DFT results

- thallium lead bismuth oxide TlPb2BiO4 (space group P4mm, #99): hybrid DFT (HSE06) unit cell volume (8 atoms) 175.3 Å³, volume per atom 21.91 Å³
- GdPt2 intermetallic (space group Fd-3m, #227): HSE06+D3 conventional cell volume 430.6 Å³, number of atoms in the cell 24
- Ta2O5 (tantalum pentoxide) (space group I4/mmm, #139): DFT (r2SCAN) cell volume V 1587 Å³, number of formula units Z 16
- lead manganese oxide Pb2MnO4 (space group P-42_1c, #114): DFT (r2SCAN) volume of the unit cell (56 atoms) 853.4 Å³
- HfZrS4 (space group P-3m1): r²SCAN+D3(BJ) conventional cell volume 269.2 Å³, number of formula units Z 2, volume per atom 22.44 Å³
- LaNi intermetallic (space group Cmcm, #63): PBE0 unit cell volume 183.6 Å³, number of atoms in the cell 8
- zinc indium aluminum selenide Zn2InAl3Se8 (space group P-4, #81): r²SCAN+rVV10 volume of the unit cell 344.5 Å³, number of atoms in the cell 14
- Na2PdSe2 (space group Cmc21): DFT (PBEsol) cell volume V 443.9 Å³, number of formula units Z 4, volume per atom 22.20 Å³